According to PBEsol, a (010) thin film of InTi4 (about 8 Å thick ({001} on the underlying tetragonal axes), with Tl for the outermost In) has an average nearest-neighbor distance of 2.790 angstrom, a separation of the outermost nuclei along the surface normal of 6.413 angstrom and a distance from a substituted site to the nearest host atom in the film of 3.060 angstrom.

At the r2SCAN level, InPd2Y2 [P4/mbm] shows a superconducting gap parameter Δ of 0.024 meV, a λL of 65 nm, a coherence length of 2900 nm, a Sommerfeld constant γ including the electron-phonon factor (1 + λ) of 8.5 mJ/(K² mol of formula units), a total density of states at EF (spin up + spin down) of 0.52 per eV per atom and an ωp of 3.6 eV.

At the r2SCAN level, InMn5Pd6 [P2/m] shows a Mn–Pd nearest-neighbor distance of 2.70 angstrom and a Pd–In nearest-neighbor distance of 2.76 angstrom.

At the r2SCAN+rVV10 level, Rb3Tb2TmTe6 [C2/m] (remark: 4f levels left out) shows a computed smallest direct gap of 2.21 eV.